Q: What does r²SCAN give for ScMg3Ag (C2/m)?
A: The plasma energy ħω_p is 3.62 eV, the rms electron group velocity at EF is 4.12 ×10⁵ m/s, the electrical resistivity times electron MFP is 17.2 ×10⁻¹⁶ Ω m², the minimum plasma energy ħω_p is 3.32 eV, the plasma frequency along the direction where it is highest is 3.85 eV and the figure of merit ρλ along the optimal transport axis is 15.8 ×10⁻¹⁶ Ω m².

Task: estimate the r²SCAN result for TiPd4Al5 (P4/mmm).
Answer: plasma energy ħω_p 5.23 eV, rms electron group velocity at EF 6.79 ×10⁵ m/s, electrical resistivity times electron MFP 12.9 ×10⁻¹⁶ Ω m², minimum plasma energy ħω_p 4.91 eV, plasma frequency along the direction where it is highest 5.38 eV and figure of merit ρλ along the optimal transport axis 11.9 ×10⁻¹⁶ Ω m²